{"formula": "BaTa2F12", "sg": "P1", "xc": "r²SCAN", "highest longitudinal-optic (LO) polar mode frequency [cm^-1]": 720}
{"formula": "calcium hexafluoroplatinate", "sg": "R-3", "xc": "r²SCAN", "highest longitudinal-optic (LO) polar mode frequency [cm^-1]": 648}